DFT results

- Cs3IO5 (Cmcm, orthorhombic): r2SCAN net moment 0.00 μB/atom
- TaMoN2 (Pmm2): PBEsol (remark: without LO-TO splitting) top optical phonon 621 cm-1
- TiNi6Si (Fm-3m): r2SCAN density 8.17 g/cm³, energy above competing phases 48 meV/atom, cohesive energy 5.06 eV/atom, states at Fermi level 0.25 per eV per atom
- La2Mg (P-3m1, trigonal): r2SCAN energy of formation -0.03 eV/atom
- CaAlGeH (P3m1, trigonal): HSE06 energy of formation -0.51 eV/atom
- PtSnSe (Pca21): r²SCAN+rVV10 density 10.48 g/cm³, energy above competing phases -114 meV/atom, cohesive energy 4.75 eV/atom
- Bi3SbSeTe5 (Pm, monoclinic), two-dimensional crystal, 2 layers thick: PBE+D3(BJ) cleavage energy 0.44 J/m2
- BiSb2 (P-3m1, trigonal): r²SCAN+rVV10 density 7.74 g/cm³, energy above competing phases 13 meV/atom, cohesive energy 2.71 eV/atom, states at Fermi level 0.09 per eV per atom; vs measured: BiSb2 (R-3m): density 7.864 g/cm³ (282.85 K, specific gravity of Bi-Sb alloy)
- Rb3RhO4 (I4/mmm, tetragonal): r2SCAN (remark: the magnetic order is undecided) net moment 0.00 μB/atom
- hexagonal close-packed titanium, (0001) biaxial strain, ε∥ = +3%, ε⊥ = 0: PBEsol (remark: doubtful) energy relative to the unstrained cell 24.28 meV/atom
- Th3Si4 (Immm, orthorhombic): r2SCAN phonon-limited resistivity at 300 K along the best direction 20.42 μΩ cm, ratio of the highest to the lowest resistivity by direction 2.27, phonon-limited resistivity at 77 K by Ziman's formula in r2SCAN 4.21 μΩ cm, rise of the phonon-limited resistivity with temperature at 300 K in r2SCAN 0.377 % per K, Drude lifetime of the electrons at 300 K in r2SCAN 10.1 fs, plasma energy in r2SCAN 4.07 eV
- Ta2AsP (Pc, monoclinic): PBEsol volume 16.3 Å³/atom